Sr$_{2}$Ca$_{6}$Au intermetallic (space group No. 225) by r2SCAN => V$_{zz}$ at the Sr nucleus 0.00 ×10²¹ V/m², V$_{zz}$ at the Au nucleus 0.00 ×10²¹ V/m²
C$_{12}$H$_{24}$Br$_{2}$CaN$_{6}$O$_{7}$ (space group No. 5) by r2SCAN+rVV10 => average Ca Bader charge 1.68 e, average C Bader charge 0.67 e, average O Bader charge -1.27 e, average N Bader charge -1.27 e, average H Bader charge 0.34 e, average Br Bader charge -0.73 e
La$_{4}$BiAs$_{2}$Se (space group No. 10) by r2SCAN+rVV10 => mean atomic volume 30.8 Å^3/atom
WFeIrRh intermetallic (space group No. 119) by r2SCAN => formation energy -0.22 eV atom⁻¹
InAl$_{5}$P$_{3}$Bi$_{3}$ (space group No. 156) by r2SCAN => formation energy -0.20 eV atom⁻¹
marcasite-type OsSb$_{2}$ by r2SCAN0 => theoretical bandgap energy 1.60 eV; vs measured: band gap 0.2 eV
iridium copper boride IrCuB (space group No. 43), (210) surface plane by r2SCAN => surface formation energy 2.02 J/m²
amorphous Ge$_{6}$Sb$_{37}$Te$_{57}$ by r2SCAN+rVV10 (remark: a learned potential made the glass; this method failed its lab check; its conductivities tend to be low) => thermal conductivity at 100 K from Allen-Feldman theory 0.149 W m⁻¹ K⁻¹, thermal conductivity at 150 K from Allen-Feldman theory 0.155 W m⁻¹ K⁻¹, thermal conductivity at 200 K from Allen-Feldman theory 0.158 W m⁻¹ K⁻¹, thermal conductivity at 250 K from Allen-Feldman theory 0.159 W m⁻¹ K⁻¹, thermal conductivity at 400 K from Allen-Feldman theory 0.160 W m⁻¹ K⁻¹, thermal conductivity at 500 K from Allen-Feldman theory 0.160 W m⁻¹ K⁻¹
Ca$_{5}$Ag$_{3}$ intermetallic (space group No. 140), (110) surface plane, outermost layer 2 Ca, subsurface Ca$_{2}$Ag$_{2}$ by r2SCAN => work function 2.84 eV
chalcopyrite ZnSiAs$_{2}$, at 6 GPa by PET-MAD-S 1.6 (machine-learned potential) => mean κ$_{lat}$ (T = 300 K) 31.02 W m⁻¹ K⁻¹, κ$_{ph}$(300 K) perpendicular to the c axis 31.81 W m⁻¹ K⁻¹, phonon thermal conductivity along the c-axis at 300 K 29.44 W m⁻¹ K⁻¹, mean κ$_{lat}$ of the monoisotopic crystal at T = 300 K 32.33 W m⁻¹ K⁻¹; vs measured: ZnSiAs2 (I-42d) at ambient pressure: thermal conductivity 0.14 W/(cm K), or 14 W/(m K) (300 K), thermal conductivity 14 W/(m K) (298 K)
RbSbO2 (space group C2/c) by r2SCAN => specific heat at constant volume at 298 K 0.354 J g⁻¹ K⁻¹
ZrTiMn$_{4}$ intermetallic (space group No. 160), (20$\bar{2}$5) surface plane by r2SCAN => surface formation energy 2.13 J/m²